DFT results

Formula, Space group, System, Functional, out-of-plane strain normal to (11-20) [%]
ordered Ga0.75Al0.25P0.25As0.75, "R3m, #160", (11-20) in-plane biaxial strain of -1.2%, HSE06 hybrid DFT, 0.677
ordered Ga0.75Al0.25P0.625Sb0.375, "R3m, #160", (11-20) in-plane biaxial strain of +1.6%, r2SCAN meta-GGA, -0.847